BaMg6Zn4 in P-6m2 / HSEsol / volume of the conventional unit cell (Z = 1): 239.4 Å³
Cd5S3Se2 in I-4m2 / PBEsol / cell volume: 522.6 Å³ / number of formula units Z: 2